PBEsol + SOC run on In2Te [P-3m1] finished: ΔSC = 0.17 meV, relative spread of the superconducting gap = 27 %, superconducting London penetration depth = 49 nm, coherence length = 720 nm, phonon-enhanced Sommerfeld coefficient = 3.7 mJ/(K² mol of formula units), spin-summed Fermi-level DOS = 0.33 per eV per atom
r2SCAN run on Ba3Sr2Au2 [C2/m] finished: atomic volume = 44 Å³/atom
vdW-DF-C09 run on Ir2Ni [I4/mmm], (001) surface, 10.8 Å film finished: E_vac − EF = 5.6 eV
r2SCAN+rVV10 run on AgZn2GaTe4 [I-42m], T = 300 K finished: wavenumber below which vibrational modes carry 50% of the heat current = 26 1/cm, wavenumber below which vibrational modes carry 90% of the heat current = 72 1/cm
r2SCAN run on (0001) MoOsIrB surface [P-3m1] finished: surface formation energy = 1.6 J m⁻²
r2SCAN run on WNi3Cu2 [P21/m] finished: atomic volume = 12 Å³/atom
r2SCAN run on ordered Ga0.25Al0.75 [I4/mmm] finished: spectral reflectance R(λ) at 450 nm = 92 %, spectral reflectance R(λ) at 550 nm = 91 %, spectral reflectance R(λ) at 633 nm = 90 %, spectral reflectance R(λ) at 650 nm = 89 %
r2SCAN run on ZrSi2O6 [Cm], on the lattice of ZrTi2O6 finished: min. optical phonon freq. at Γ (imag. as negative) = -113.7 1/cm, direction-averaged optical dielectric constant = 4.023, n∞ (orientational average) = 2.006
r2SCAN run on UPd2Al3 [P6/mmm] finished: optical absorption per unit volume of a small spherical particle in water between 400 and 700 nm = 19 μm²/μm³, optical absorption per unit volume of a small spherical particle in water between 700 and 1350 nm = 5.0 μm²/μm³
r2SCAN run on Y3ScRh8 [R3m] finished: ρλ along the worst axis = 17.6 ×10⁻¹⁶ Ω m²
r2SCAN+U run on BaCuCrF7 [Cc] finished: 2p orbital population per F atom (occupied states) = 5.7, occupied F 2p band center relative to the valence band maximum = -3.39 eV
PBEsol+SOC run on Fe3CoMn2 [P4/mmm], external pressure of 10 GPa (remark: doubtful) finished: largest local spin magnetic moment μ_spin = 1.375 μ_B, maximum on-site orbital magnetic moment (absolute value) = 0.036 μ_B
r2SCAN + SOC run on Ba2Bi2O2S3 [C2/m], mobile holes (h⁺) finished: Seebeck coefficient at 600 K and a carrier concentration of 1e+18 cm⁻³ = 624 uV/K, Seebeck coefficient at 600 K and a carrier concentration of 1e+19 cm⁻³ = 427 uV/K, Seebeck coefficient at 600 K and a carrier concentration of 1e+20 cm⁻³ = 241 uV/K, Seebeck coefficient at 600 K and a carrier concentration of 1e+21 cm⁻³ = 91 uV/K
Boltzmann equation in the hybrid HSE06 run on wurtzite ZnS [P63mc], temperature: 300 finished: HSE06 lattice thermal conductivity κ_lat at 300 K, averaged over x, y and z = 36.2 W/mK, smallest eigenvalue of κ_lat (HSE06, phonon BTE, T = 300 K) = 35.87 W/mK, κL,max/κL,min at 300 K (HSE06, BTE) = 1.03, mean relative phonon linewidth at 300 K (BTE, HSE06) = 1.91 %, wave-like tunneling fraction of κL at 300 K from the Boltzmann transport equation with HSE06 = 0.20 %; vs observed: ZnS (zincblende, F-43m): thermal conductivity = 26.5 W/(m K) (273 K)
r2SCAN run on Rh4Cu2B3 [Amm2] finished: absorptive part of the interband relative permittivity at 0.5 eV = 45, absorptive part of the interband relative permittivity at 0.75 eV = 33, absorptive part of the interband relative permittivity at 1 eV = 22, absorptive part of the interband relative permittivity at 1.25 eV = 24, absorptive part of the interband relative permittivity at 1.5 eV = 23, absorptive part of the interband relative permittivity at 2 eV = 20
r2SCAN run on Pb2O3 [P21/c] finished: shear modulus = 37.1 GPa, Young's modulus E = 96.0 GPa, Poisson's ratio σ = 0.29, ρ = 9.82 g/cm3, bulk modulus = 77.0 GPa, A^U = 0.45; vs observed: density = 10.05 g/cm³ (monoclinic)